{"compound": "hexagonal MoTe2 (molybdenum telluride)", "space_group": "P-6m2, hexagonal", "method": "HSE06 + SOC", "intrinsic conductivity normalised by the relaxation time τ at 600 K [×10¹⁸ per Ω m s]": 5.9e-05, "intrinsic conductivity normalised by the relaxation time τ at 900 K [×10¹⁸ per Ω m s]": 0.0060}
{"compound": "sulvanite Cu3NbSe4", "space_group": "P-43m", "method": "r2SCAN + SOC", "intrinsic conductivity normalised by the relaxation time τ at 900 K [×10¹⁸ per Ω m s]": 0.0011}
{"compound": "trigonal Ba2NiPtO6 (barium nickel platinum oxide)", "space_group": "P-3m1, trigonal", "method": "r2SCAN+U + SOC", "remark": "The undoped crystal's own electrons and holes change the coefficient by 10 μV/K or more up to 10¹⁹ per cm³ at 900 K, and the second set's often at heavier doping and lower temperature too. Those values, of which some even have their sign reversed, hang on the gap, and on giving electrons and holes the same relaxation time. HSE06 gives these bands a gap of 2.47 eV; The holes are so heavy that they may hop rather than move in bands, which the calculation assumes", "intrinsic conductivity normalised by the relaxation time τ at 600 K [×10¹⁸ per Ω m s]": 0.00011, "intrinsic conductivity normalised by the relaxation time τ at 900 K [×10¹⁸ per Ω m s]": 0.0083}
{"compound": "ZnTe", "space_group": "Cmcm", "method": "r2SCAN + SOC", "remark": "The undoped crystal's own electrons and holes change the coefficient by 10 μV/K or more up to 10²¹ per cm³ at 300 K, up to 10²¹ at 600 K and up to 10²¹ at 900 K, and the second set's often at heavier doping and lower temperature too. Those values hang on the overlap, and on giving electrons and holes the same relaxation time. r2SCAN can close a real gap", "intrinsic electrical conductivity in the a direction divided by the relaxation time at 300 K [×10¹⁸ per Ω m s]": 360, "intrinsic electrical conductivity in the a direction divided by the relaxation time at 600 K [×10¹⁸ per Ω m s]": 360, "intrinsic electrical conductivity in the a direction divided by the relaxation time at 900 K [×10¹⁸ per Ω m s]": 360, "relaxation-time-normalized electrical conductivity of the undoped crystal parallel to the b axis at 300 K [×10¹⁸ per Ω m s]": 140, "relaxation-time-normalized electrical conductivity of the undoped crystal parallel to the b axis at 600 K [×10¹⁸ per Ω m s]": 140, "relaxation-time-normalized electrical conductivity of the undoped crystal parallel to the b axis at 900 K [×10¹⁸ per Ω m s]": 140}
{"compound": "kesterite Cu2MgSnSe4", "method": "HSE06 + SOC", "intrinsic electrical conductivity in the a direction divided by the relaxation time at 600 K [×10¹⁸ per Ω m s]": 0.00054, "undoped conductivity σ along lattice vector c divided by scattering time τ at 600 K [×10¹⁸ per Ω m s]": 0.00048, "undoped conductivity σ along lattice vector c divided by scattering time τ at 900 K [×10¹⁸ per Ω m s]": 0.018}
{"compound": "cubic AlAs", "method": "r2SCAN + SOC", "intrinsic conductivity normalised by the relaxation time τ at 900 K [×10¹⁸ per Ω m s]": 0.00024}
{"compound": "α-PbO", "method": "HSE06 + SOC", "intrinsic electrical conductivity in the a direction divided by the relaxation time at 900 K [×10¹⁸ per Ω m s]": 0.00011, "undoped conductivity σ along lattice vector c divided by scattering time τ at 900 K [×10¹⁸ per Ω m s]": 0.00011}
{"compound": "BaAg2SiTe3Se", "space_group": "P1", "method": "r2SCAN + SOC", "remark": "The undoped crystal's own electrons and holes change the coefficient by 10 μV/K or more up to 10¹⁹ per cm³ at 600 K and up to 10¹⁹ at 900 K, and the second set's often at heavier doping and lower temperature too. Those values hang on the gap, and on giving electrons and holes the same relaxation time. r2SCAN usually makes a gap too narrow. HSE06 gives these bands a gap of 0.55 eV", "σ/τ in the direction of maximum conductivity at zero doping and T = 300 K [×10¹⁸ per Ω m s]": 0.016, "σ/τ in the direction of maximum conductivity at zero doping and T = 600 K [×10¹⁸ per Ω m s]": 0.35, "σ/τ in the direction of maximum conductivity at zero doping and T = 900 K [×10¹⁸ per Ω m s]": 1.2, "σ2/τ (undoped, 300 K) [×10¹⁸ per Ω m s]": 0.014, "σ2/τ (undoped, 600 K) [×10¹⁸ per Ω m s]": 0.31, "σ2/τ (undoped, 900 K) [×10¹⁸ per Ω m s]": 1.1}
{"compound": "tetragonal SrLa2Ta2N6 (strontium lanthanum tantalum nitride)", "space_group": "I4/mmm, tetragonal", "method": "r2SCAN + SOC", "remark": "The undoped crystal's own electrons and holes change the coefficient by 10 μV/K or more up to 10¹⁹ per cm³ at 600 K and up to 10²⁰ at 900 K, and the second set's often at heavier doping and lower temperature too. Those values, of which some even have their sign reversed, hang on the gap, and on giving electrons and holes the same relaxation time. r2SCAN usually makes a gap too narrow. HSE06 gives these bands a gap of 0.84 eV", "intrinsic conductivity normalised by the relaxation time τ at 300 K [×10¹⁸ per Ω m s]": 0.0042, "intrinsic conductivity normalised by the relaxation time τ at 600 K [×10¹⁸ per Ω m s]": 0.31, "intrinsic conductivity normalised by the relaxation time τ at 900 K [×10¹⁸ per Ω m s]": 1.6}
{"compound": "monoclinic CaGeSe2", "space_group": "Pm, monoclinic", "method": "HSE06 + SOC", "σ/τ in the direction of maximum conductivity at zero doping and T = 600 K [×10¹⁸ per Ω m s]": 0.00016, "σ/τ in the direction of maximum conductivity at zero doping and T = 900 K [×10¹⁸ per Ω m s]": 0.010, "σ2/τ (undoped, 600 K) [×10¹⁸ per Ω m s]": 0.00014, "σ2/τ (undoped, 900 K) [×10¹⁸ per Ω m s]": 0.0087, "undoped conductivity-to-relaxation-time ratio in the third most conductive principal direction at 600 K [×10¹⁸ per Ω m s]": 4.7e-05, "undoped conductivity-to-relaxation-time ratio in the third most conductive principal direction at 900 K [×10¹⁸ per Ω m s]": 0.0027}
{"compound": "Pt3In7", "space_group": "Im-3m", "method": "HSE06 + SOC", "intrinsic conductivity normalised by the relaxation time τ at 300 K [×10¹⁸ per Ω m s]": 450, "intrinsic conductivity normalised by the relaxation time τ at 600 K [×10¹⁸ per Ω m s]": 450, "intrinsic conductivity normalised by the relaxation time τ at 900 K [×10¹⁸ per Ω m s]": 450}
{"compound": "rhombohedral ordered Mg0.5Hg0.5Se", "space_group": "R3m, rhombohedral", "method": "HSE06 + SOC", "intrinsic conductivity normalised by the relaxation time τ at 600 K [×10¹⁸ per Ω m s]": 0.00021, "intrinsic conductivity normalised by the relaxation time τ at 900 K [×10¹⁸ per Ω m s]": 0.010}
{"compound": "tetragonal In2Te5 (indium telluride)", "space_group": "I4/m, tetragonal", "method": "r2SCAN + SOC", "remark": "The undoped crystal's own electrons and holes change the coefficient by 10 μV/K or more up to 10¹⁸ per cm³ at 900 K, and the second set's often at heavier doping and lower temperature too. Those values hang on the gap, and on giving electrons and holes the same relaxation time. r2SCAN usually makes a gap too narrow. HSE06 gives these bands a gap of 1.45 eV", "intrinsic electrical conductivity in the a direction divided by the relaxation time at 600 K [×10¹⁸ per Ω m s]": 0.00018, "intrinsic electrical conductivity in the a direction divided by the relaxation time at 900 K [×10¹⁸ per Ω m s]": 0.015, "undoped conductivity σ along lattice vector c divided by scattering time τ at 600 K [×10¹⁸ per Ω m s]": 0.00027, "undoped conductivity σ along lattice vector c divided by scattering time τ at 900 K [×10¹⁸ per Ω m s]": 0.021}
{"compound": "orthorhombic ScGeSe3", "space_group": "Cmc21, orthorhombic", "method": "r2SCAN + SOC", "remark": "The undoped crystal's own electrons and holes change the coefficient by 10 μV/K or more up to 10²¹ per cm³ at 300 K, up to 10²¹ at 600 K and up to 10²¹ at 900 K, and the second set's often at heavier doping and lower temperature too. Those values, of which some even have their sign reversed, hang on the overlap, and on giving electrons and holes the same relaxation time. r2SCAN can close a real gap. HSE06 gives these bands no gap", "intrinsic electrical conductivity in the a direction divided by the relaxation time at 300 K [×10¹⁸ per Ω m s]": 120, "intrinsic electrical conductivity in the a direction divided by the relaxation time at 600 K [×10¹⁸ per Ω m s]": 120, "intrinsic electrical conductivity in the a direction divided by the relaxation time at 900 K [×10¹⁸ per Ω m s]": 120, "relaxation-time-normalized electrical conductivity of the undoped crystal parallel to the b axis at 300 K [×10¹⁸ per Ω m s]": 7.7, "relaxation-time-normalized electrical conductivity of the undoped crystal parallel to the b axis at 600 K [×10¹⁸ per Ω m s]": 7.8, "relaxation-time-normalized electrical conductivity of the undoped crystal parallel to the b axis at 900 K [×10¹⁸ per Ω m s]": 8.1}
{"compound": "alpha-RuP4", "space_group": "P21/c", "method": "HSE06 + SOC", "intrinsic conductivity normalised by the relaxation time τ at 900 K [×10¹⁸ per Ω m s]": 0.0023}
{"compound": "monoclinic InSeF", "space_group": "C2/m, monoclinic", "method": "r2SCAN + SOC", "intrinsic conductivity normalised by the relaxation time τ at 900 K [×10¹⁸ per Ω m s]": 0.0013}
{"compound": "tetragonal Sr-Zn-Bi compound SrZnBi2", "space_group": "I4/mmm, tetragonal", "method": "r2SCAN + SOC", "remark": "The undoped crystal's own electrons and holes change the coefficient by 10 μV/K or more up to 10²⁰ per cm³ at 300 K, up to 10²¹ at 600 K and up to 10²¹ at 900 K, and the second set's often at heavier doping and lower temperature too. Those values, of which some even have their sign reversed, hang on the overlap, and on giving electrons and holes the same relaxation time. r2SCAN can close a real gap. HSE06 gives these bands no gap", "intrinsic electrical conductivity in the a direction divided by the relaxation time at 300 K [×10¹⁸ per Ω m s]": 98, "intrinsic electrical conductivity in the a direction divided by the relaxation time at 600 K [×10¹⁸ per Ω m s]": 150, "intrinsic electrical conductivity in the a direction divided by the relaxation time at 900 K [×10¹⁸ per Ω m s]": 200, "undoped conductivity σ along lattice vector c divided by scattering time τ at 300 K [×10¹⁸ per Ω m s]": 6.3, "undoped conductivity σ along lattice vector c divided by scattering time τ at 600 K [×10¹⁸ per Ω m s]": 8.4, "undoped conductivity σ along lattice vector c divided by scattering time τ at 900 K [×10¹⁸ per Ω m s]": 9.7}
{"compound": "tetragonal Zr2Pd2AlSb (zirconium palladium aluminum antimonide)", "space_group": "I-42d, tetragonal", "method": "r2SCAN + SOC", "remark": "The undoped crystal's own electrons and holes change the coefficient by 10 μV/K or more up to 10¹⁹ per cm³ at 600 K and up to 10²⁰ at 900 K, and the second set's often at heavier doping and lower temperature too. Those values, of which some even have their sign reversed, hang on the gap, and on giving electrons and holes the same relaxation time. HSE06 gives these bands a gap of 0.79 eV", "intrinsic electrical conductivity in the a direction divided by the relaxation time at 600 K [×10¹⁸ per Ω m s]": 0.027, "intrinsic electrical conductivity in the a direction divided by the relaxation time at 900 K [×10¹⁸ per Ω m s]": 0.42, "undoped conductivity σ along lattice vector c divided by scattering time τ at 600 K [×10¹⁸ per Ω m s]": 0.020, "undoped conductivity σ along lattice vector c divided by scattering time τ at 900 K [×10¹⁸ per Ω m s]": 0.32}
{"compound": "triclinic CaAg4F6 (calcium silver fluoride)", "space_group": "P1, triclinic", "method": "r2SCAN + SOC", "remark": "The undoped crystal's own electrons and holes change the coefficient by 10 μV/K or more up to 10¹⁸ per cm³ at 600 K and up to 10¹⁹ at 900 K, and the second set's often at heavier doping and lower temperature too. Those values, of which some even have their sign reversed, hang on the gap, and on giving electrons and holes the same relaxation time. r2SCAN usually makes a gap too narrow. HSE06 gives these bands a gap of 2.35 eV; The holes are so heavy that they may hop rather than move in bands, which the calculation assumes", "σ/τ in the direction of maximum conductivity at zero doping and T = 600 K [×10¹⁸ per Ω m s]": 0.00077, "σ/τ in the direction of maximum conductivity at zero doping and T = 900 K [×10¹⁸ per Ω m s]": 0.037, "σ2/τ (undoped, 600 K) [×10¹⁸ per Ω m s]": 0.00073, "σ2/τ (undoped, 900 K) [×10¹⁸ per Ω m s]": 0.035, "undoped conductivity-to-relaxation-time ratio in the third most conductive principal direction at 600 K [×10¹⁸ per Ω m s]": 0.00059, "undoped conductivity-to-relaxation-time ratio in the third most conductive principal direction at 900 K [×10¹⁸ per Ω m s]": 0.028}
{"compound": "hexagonal Zr2NiAs2 (zirconium nickel arsenide)", "space_group": "P63/mmc, hexagonal", "method": "HSE06 + SOC", "intrinsic conductivity normalised by the relaxation time τ at 300 K [×10¹⁸ per Ω m s]": 130, "intrinsic conductivity normalised by the relaxation time τ at 600 K [×10¹⁸ per Ω m s]": 130, "intrinsic conductivity normalised by the relaxation time τ at 900 K [×10¹⁸ per Ω m s]": 130}
{"compound": "tetragonal ZrTi2Pt4Sb4 (zirconium titanium platinum antimonide)", "space_group": "I-42m, tetragonal", "method": "r2SCAN + SOC", "remark": "The undoped crystal's own electrons and holes change the coefficient by 10 μV/K or more up to 10¹⁹ per cm³ at 900 K, and the second set's often at heavier doping and lower temperature too. Those values hang on the gap, and on giving electrons and holes the same relaxation time. HSE06 gives these bands a gap of 1.40 eV", "intrinsic electrical conductivity in the a direction divided by the relaxation time at 600 K [×10¹⁸ per Ω m s]": 0.00074, "intrinsic electrical conductivity in the a direction divided by the relaxation time at 900 K [×10¹⁸ per Ω m s]": 0.028, "undoped conductivity σ along lattice vector c divided by scattering time τ at 600 K [×10¹⁸ per Ω m s]": 0.0014, "undoped conductivity σ along lattice vector c divided by scattering time τ at 900 K [×10¹⁸ per Ω m s]": 0.049}
{"compound": "tetragonal Ag2CdO4 (silver cadmium oxide)", "space_group": "I41/a, tetragonal", "method": "r2SCAN + SOC", "remark": "The undoped crystal's own electrons and holes change the coefficient by 10 μV/K or more up to 10¹⁹ per cm³ at 900 K, and the second set's often at heavier doping and lower temperature too. Those values, of which some even have their sign reversed, hang on the gap, and on giving electrons and holes the same relaxation time. r2SCAN usually makes a gap too narrow. HSE06 gives these bands a gap of 2.15 eV; The holes are so heavy that they may hop rather than move in bands, which the calculation assumes", "intrinsic electrical conductivity in the a direction divided by the relaxation time at 600 K [×10¹⁸ per Ω m s]": 0.00050, "intrinsic electrical conductivity in the a direction divided by the relaxation time at 900 K [×10¹⁸ per Ω m s]": 0.026, "undoped conductivity σ along lattice vector c divided by scattering time τ at 600 K [×10¹⁸ per Ω m s]": 0.00023, "undoped conductivity σ along lattice vector c divided by scattering time τ at 900 K [×10¹⁸ per Ω m s]": 0.015}
{"compound": "orthorhombic Hf3PN6", "space_group": "Cmc21, orthorhombic", "method": "HSE06 + SOC", "intrinsic conductivity normalised by the relaxation time τ at 300 K [×10¹⁸ per Ω m s]": 250, "intrinsic conductivity normalised by the relaxation time τ at 600 K [×10¹⁸ per Ω m s]": 250, "intrinsic conductivity normalised by the relaxation time τ at 900 K [×10¹⁸ per Ω m s]": 250}
{"compound": "orthorhombic Cu2ZnSnSe2S2", "space_group": "Fmm2, orthorhombic", "method": "r2SCAN + SOC", "remark": "The undoped crystal's own electrons and holes change the coefficient by 10 μV/K or more up to 10¹⁸ per cm³ at 300 K, up to 10¹⁹ at 600 K and up to 10²⁰ at 900 K, and the second set's often at heavier doping and lower temperature too. Those values, of which some even have their sign reversed, hang on the gap, and on giving electrons and holes the same relaxation time. r2SCAN usually makes a gap too narrow. HSE06 gives these bands a gap of 0.82 eV", "undoped conductivity σ along lattice vector c divided by scattering time τ at 300 K [×10¹⁸ per Ω m s]": 0.064, "undoped conductivity σ along lattice vector c divided by scattering time τ at 600 K [×10¹⁸ per Ω m s]": 0.64, "undoped conductivity σ along lattice vector c divided by scattering time τ at 900 K [×10¹⁸ per Ω m s]": 1.8}